Simulation summary

At the DFT-PBEsol level, a hydrogen interstitial in Ir3Zr3SiP2 in P-62m shows an Eb of one added H atom of -0.65 eV, an effective volume of one added hydrogen atom of 2.6 Å^3 and a difference in total cell magnetic moment (with minus without one interstitial H atom) of 0.00 μ_B.